First-principles data

Within r2SCAN+rVV10, AgAlGeSe$_{4}$ [No. 82] is found to have an rms displacement of Ag along c at 298 K of 0.156 Å, an Ag RMS displacement ⊥ c at 298 K of 0.151 Å, an rms displacement of Al along c at 298 K of 0.108 Å, an Al RMS displacement ⊥ c at 298 K of 0.117 Å, an rms displacement of Ge along c at 298 K of 0.103 Å and a Ge RMS displacement ⊥ c at 298 K of 0.101 Å. Within r2SCAN meta-GGA, SrAlSiH [P3m1] is found to have an rms displacement of Sr along c at 298 K of 0.101 Å, a Sr RMS displacement ⊥ c at 298 K of 0.092 Å, an rms displacement of Al along c at 298 K of 0.093 Å, an Al RMS displacement ⊥ c at 298 K of 0.083 Å, an rms displacement of Si along c at 298 K of 0.110 Å and a Si RMS displacement ⊥ c at 298 K of 0.079 Å. Within r2SCAN meta-GGA, potassium trifluoroberyllate [No. 19] is found to have a √⟨u_a²⟩ of K at 298 K of 0.133 Å, a √⟨u_b²⟩ of K at 298 K of 0.153 Å, an rms displacement of K along c at 298 K of 0.172 Å, a √⟨u_a²⟩ of Be at 298 K of 0.111 Å, a √⟨u_b²⟩ of Be at 298 K of 0.130 Å and an rms displacement of Be along c at 298 K of 0.137 Å. Na2Cu2TeO6 [C2/m] was studied in r2SCAN meta-GGA, where its √⟨u_a²⟩ of Na at 298 K equals 0.104 Å, its √⟨u_b²⟩ of Na at 298 K equals 0.117 Å, its rms displacement of Na along c at 298 K equals 0.094 Å, its √⟨u_a²⟩ of Cu at 298 K equals 0.092 Å, its √⟨u_b²⟩ of Cu at 298 K equals 0.061 Å and its rms displacement of Cu along c at 298 K equals 0.107 Å. Within r2SCAN+U, MnGaIrO6 [C2/c] is found to have a √⟨u_a²⟩ of Mn at 298 K of 0.070 Å, a √⟨u_b²⟩ of Mn at 298 K of 0.056 Å, an rms displacement of Mn along c at 298 K of 0.070 Å, a √⟨u_a²⟩ of Ga at 298 K of 0.060 Å, a √⟨u_b²⟩ of Ga at 298 K of 0.059 Å and an rms displacement of Ga along c at 298 K of 0.083 Å. Within r2SCAN+U, La$_{2}$ZnFeO$_{6}$ [No. 148] is found to have an rms displacement of La along c at 298 K of 0.085 Å, a La RMS displacement ⊥ c at 298 K of 0.081 Å, an rms displacement of Zn along c at 298 K of 0.069 Å, a Zn RMS displacement ⊥ c at 298 K of 0.068 Å, an rms displacement of Fe along c at 298 K of 0.063 Å and a Fe RMS displacement ⊥ c at 298 K of 0.063 Å. La$_{2}$ZrSe$_{5}$ [No. 62] was studied in r2SCAN+rVV10, where its √⟨u_a²⟩ of Se at 298 K equals 0.098 Å, its √⟨u_b²⟩ of Se at 298 K equals 0.085 Å and its rms displacement of Se along c at 298 K equals 0.087 Å. Within r2SCAN meta-GGA, Zn$_{2}$Sn$_{3}$O$_{8}$ [No. 186] is found to have an rms displacement of Zn along c at 298 K of 0.086 Å, a Zn RMS displacement ⊥ c at 298 K of 0.080 Å, an rms displacement of Sn along c at 298 K of 0.082 Å, a Sn RMS displacement ⊥ c at 298 K of 0.057 Å, an rms displacement of O along c at 298 K of 0.086 Å and an O RMS displacement ⊥ c at 298 K of 0.074 Å.